Computed values

According to DFT (r2SCAN), an Ir3Al/amorphous alumina gate stack (remark: a learned potential made the glass) has a Φ_m,vac (separated metal slab) of 4.60 eV and an ideal work of separation with unrelaxed surfaces of 2.02 J m-2.
According to DFT (r2SCAN), an IrTl/amorphous hafnium silicate gate stack (remark: a learned potential made the glass) has a Φ_m,vac (separated metal slab) of 3.49 eV and an ideal work of separation with unrelaxed surfaces of 0.337 J m-2.